First-principles data

Q: What does r²SCAN+U give for rhombohedral CdNi4O8 [R-3m]?
A: The volume is 12 Å³ per atom.

Q: What does r²SCAN give for tetragonal Sc3Pt4Zn [P4/mmm]?
A: The volume is 17 Å³ per atom.